Computed values

Within r²SCAN, cubic TiCoPtGa (space group F-43m) is found to have a minimum Co–Ga interatomic distance of 2.63 Å and a minimum Ti–Pt interatomic distance of 2.63 Å. trigonal SrEuAu2Sb2 (space group P-3m1) was studied in HSE, where its theoretical VBM–CBM gap equals 0.00 eV. Within r²SCAN, cubic TaCoRuSn (space group F-43m) is found to have an occupation n_5d per Ta atom of 4.0, a mean energy of the filled tantalum 5d states measured from the valence band edge of -3.03 eV, an occupation n_3d per Co atom of 7.8, a mean energy of the filled cobalt 3d states measured from the valence band edge of -2.45 eV, an occupation n_4d per Ru atom of 7.5 and a mean energy of the filled ruthenium 4d states measured from the valence band edge of -2.83 eV. triclinic C5H6AuCl2N11 (space group P-1) was studied in r2SCAN+rVV10, where its E_above_hull equals 525 meV atom⁻¹, its cohesive energy per atom equals 4.23 eV/atom, its density ρ equals 2.61 g/cm3 and its formation energy per atom including spin-orbit coupling equals 0.237 eV/atom. tetragonal Sr3In2O5F2 (space group I4/mmm) was studied in r²SCAN, where its compression modulus equals 110 GPa. Within r²SCAN, orthorhombic InGaN2 (010) (space group Pmc2_1) is found to have a surface energy of 1.64 J/m². Within rev-vdW-DF2, monoclinic Bi3GaS3Te3 (space group Pm) is found to have a formation energy of -0.34 eV/atom. Within r2SCAN+rVV10, Im-3m Na(110) on P63/mmc Pr(0001) is found to have an ideal work of separation of 0.936 J/m², a shortest interatomic distance across the interface of 3.52 Å and a contact potential difference V_CPD of -0.407 eV. orthorhombic RuIBr2 (space group Amm2) was studied in r2SCAN+rVV10, where its ruthenium 4d density of states at the Fermi energy per eV per ruthenium atom equals 0.69, its iodine 5p density of states at the Fermi energy per eV per iodine atom equals 0.41 and its bromine 4p density of states at the Fermi energy per eV per bromine atom equals 0.12. Within r2SCAN+rVV10 shifted to the HSE06 gap, C3H2F3N3S (space group P21/c) is found to have a static index of refraction (electronic only) of 1.71, an electronic part of the relative permittivity (εel) of 2.93, a n(589 nm) of 1.75, a birefringence in the long-wavelength limit of 0.224, a refractive-index anisotropy at 589 nm of 0.235 and an Abbe coefficient of 23. Within MACE-MPA-0 (machine-learned potential), SnSi3 (space group R-3m) is found to have an atomic volume of 24.0 Å^3/atom. tetragonal LiCu5Nb2S8 (space group I-4m2) was studied in r²SCAN, where its density ρ equals 3.72 g/cm3, its signed distance to the hull of all other phases (positive above) equals 13 meV atom⁻¹ and its cohesive energy per atom equals 4.39 eV/atom.